r2SCAN+rVV10 gives hexagonal HfBaAs₂ (P6₃/mmc) an E_above_hull of 0.0 meV per atom, a cohesive energy (E_coh) of 5.05 eV per atom, a DOS at EF of 0.15 per eV per atom, an unrenormalised electronic heat capacity coefficient of 1.40 mJ/(mol K²), a mass per unit volume of 7.43 g cm⁻³ and a formation energy with SOC of -1.295 eV per atom.

r2SCAN+U predicts that cubic Mn₃Cr₄CmO₁₂ (Im-3) has a heat capacity Cv at 50 K of 0.25 k_B per atom, a heat capacity Cv at 100 K of 0.77 k_B per atom, a heat capacity Cv at 200 K of 1.68 k_B per atom, a heat capacity Cv at 298 K of 2.21 k_B per atom, a heat capacity Cv at 600 K of 2.75 k_B per atom and a heat capacity Cv at 1000 K of 2.91 k_B per atom.

r2SCAN+rVV10 gives trigonal AuLaSb (P3m1) an E_above_hull of 66 meV per atom, a cohesive energy (E_coh) of 4.66 eV per atom, a DOS at EF of 0.58 per eV per atom, an unrenormalised electronic heat capacity coefficient of 4.11 mJ/(mol K²), a mass per unit volume of 9.46 g cm⁻³ and a formation energy with SOC of -1.062 eV per atom.

DFT-r2SCAN gives orthorhombic Ga₂Au₆Ag (Amm2) an E_above_hull of 85 meV per atom, a cohesive energy (E_coh) of 3.28 eV per atom, a DOS at EF of 0.28 per eV per atom, an unrenormalised electronic heat capacity coefficient of 6.03 mJ/(mol K²), a mass per unit volume of 15.09 g cm⁻³ and a formation energy with SOC of -0.046 eV per atom.

DFT-r2SCAN predicts that trigonal RhCuAsO₆ (P-31c) has a vibrational contribution to the entropy at 50 K of 6.3 J/(mol K), a vibrational contribution to the entropy at 100 K of 30.6 J/(mol K), a vibrational contribution to the entropy at 200 K of 91.8 J/(mol K), a vibrational contribution to the entropy at 298 K of 149.4 J/(mol K), a vibrational contribution to the entropy at 600 K of 281.7 J/(mol K) and a vibrational contribution to the entropy at 1000 K of 389.7 J/(mol K).

DFT-r2SCAN gives B2 iron rhodium (FeRh) (Pm-3m) an E_above_hull of 0.0 meV per atom, a cohesive energy (E_coh) of 5.29 eV per atom, a DOS at EF of 0.86 per eV per atom, an unrenormalised electronic heat capacity coefficient of 4.04 mJ/(mol K²) and a mass per unit volume of 9.84 g cm⁻³.

DFT-r2SCAN predicts that triclinic NiCu₄Si₂S₇ (P1) has a heat capacity Cv at 50 K of 77 J/(mol K), a heat capacity Cv at 100 K of 165 J/(mol K), a heat capacity Cv at 200 K of 266 J/(mol K), a heat capacity Cv at 298 K of 304 J/(mol K), a heat capacity Cv at 600 K of 337 J/(mol K) and a heat capacity Cv at 1000 K of 344 J/(mol K).

DFT-r2SCAN predicts that monoclinic CoMnAs₆ (C2/m) has an E_above_hull of 48 meV per atom, a cohesive energy (E_coh) of 3.35 eV per atom, a DOS at EF of 0.33 per eV per atom, an unrenormalised electronic heat capacity coefficient of 6.16 mJ/(mol K²) and a mass per unit volume of 6.36 g cm⁻³.

PBEsol+DMFT predicts that LaFeSi3 (I4mm) (-4.5% uniaxial strain along [110]) has a γ of 5.860 mJ/(mol K²).

r2SCAN+rVV10 predicts that LaZrSb (P4/nmm) has an E_above_hull of 34 meV per atom, a cohesive energy (E_coh) of 5.31 eV per atom, a DOS at EF of 0.54 per eV per atom, an unrenormalised electronic heat capacity coefficient of 3.81 mJ/(mol K²), a mass per unit volume of 6.94 g cm⁻³ and a formation energy with SOC of -0.980 eV per atom.

r2SCAN+DMFT at 600 K with a fixed double counting predicts that Ni2Pd2Pt (I4/mmm) (double counting: fixed, bands: r2scan, kelvin: 600) has a smaller of the magnetic-ion shares of the valence and conduction band edge states in DMFT, taken as 0 when no gap exists or a wide band sets it of 0.00 % and an electronic heat capacity coefficient by DMFT of 41.0 mJ/(mol K²).

r2SCAN, harmonic, at constant volume gives tetragonal In₂Y₄O (I4/mmm) a harmonic heat capacity at 298 K by r2SCAN of 165.2 J/(mol K).

DFT-r2SCAN gives tetragonal PdRh₄Sc₅ (P4/mmm) an E_above_hull of 6 meV per atom, a cohesive energy (E_coh) of 5.63 eV per atom, a DOS at EF of 0.43 per eV per atom, an unrenormalised electronic heat capacity coefficient of 10.2 mJ/(mol K²) and a mass per unit volume of 7.34 g cm⁻³.

DFT-r2SCAN predicts that monoclinic Sn₅Al₂Ca₄ (P2/m) has an E_above_hull of 76 meV per atom, a cohesive energy (E_coh) of 3.38 eV per atom, a DOS at EF of 0.27 per eV per atom, an unrenormalised electronic heat capacity coefficient of 7.2 mJ/(mol K²), a mass per unit volume of 4.32 g cm⁻³ and a formation energy with SOC of -0.487 eV per atom.

DFT-r2SCAN predicts that orthorhombic KP₄N₇ (Pnma) has a vibrational contribution to the entropy at 50 K of 7 J/(mol K), a vibrational contribution to the entropy at 100 K of 32 J/(mol K), a vibrational contribution to the entropy at 200 K of 92 J/(mol K), a vibrational contribution to the entropy at 298 K of 151 J/(mol K), a vibrational contribution to the entropy at 600 K of 298 J/(mol K) and a vibrational contribution to the entropy at 1000 K of 432 J/(mol K).

DFT-r2SCAN gives rhombohedral YScB₂O₆ (R-3) a heat capacity Cv at 50 K of 19 J/(mol K), a heat capacity Cv at 100 K of 61 J/(mol K), a heat capacity Cv at 200 K of 122 J/(mol K), a heat capacity Cv at 298 K of 159 J/(mol K), a heat capacity Cv at 600 K of 212 J/(mol K) and a heat capacity Cv at 1000 K of 234 J/(mol K).

PBEsol+DMFT predicts that monoclinic AuAgV₄S₈ (Cm) has a γ of 37.18 mJ/(mol K²).

DFT-r2SCAN predicts that hexagonal RuMg₆Te₂ (P-62m) has an E_above_hull of 119 meV per atom, a cohesive energy (E_coh) of 2.74 eV per atom, a DOS at EF of 0.19 per eV per atom, an unrenormalised electronic heat capacity coefficient of 4.05 mJ/(mol K²), a mass per unit volume of 4.10 g cm⁻³ and a formation energy with SOC of -0.387 eV per atom.

r2SCAN+rVV10 predicts that monoclinic Hg₂Sr₃P₄ (C2/m) has an E_above_hull of 36 meV per atom, a cohesive energy (E_coh) of 3.26 eV per atom, a DOS at EF of 0.05 per eV per atom, an unrenormalised electronic heat capacity coefficient of 1.17 mJ/(mol K²), a mass per unit volume of 5.95 g cm⁻³ and a formation energy with SOC of -0.883 eV per atom.

PBEsol+DMFT predicts that the cubic CoSc(110) surface (Pm-3m) (d_slab = 13.0 Å) has a γ of 10.536 mJ/(mol K²).

PBEsol+DMFT gives CrB2 (R-3m) a γ of 3.528 mJ/(mol K²). Experiment gives CrB2 (P6/mmm) a Sommerfeld coefficient of 13.59 mJ/(mol K²).

PBEsol+DMFT predicts that orthorhombic Ag₄CuRh (Pmmm) has a γ of 14.424 mJ/(mol K²).

DFT-r2SCAN gives tetragonal Zn₄CsP₃ (P4/mmm) a heat capacity Cv at 50 K of 74.4 J/(mol K), a heat capacity Cv at 100 K of 129.6 J/(mol K), a heat capacity Cv at 200 K of 173.6 J/(mol K), a heat capacity Cv at 298 K of 187.2 J/(mol K), a heat capacity Cv at 600 K of 196.0 J/(mol K) and a heat capacity Cv at 1000 K of 198.4 J/(mol K).

DFT-r2SCAN gives tetragonal RuNb₇ (I4/mmm) an E_above_hull of 0.0 meV per atom, a cohesive energy (E_coh) of 6.56 eV per atom, a DOS at EF of 0.77 per eV per atom, an unrenormalised electronic heat capacity coefficient of 14.56 mJ/(mol K²) and a mass per unit volume of 9.00 g cm⁻³.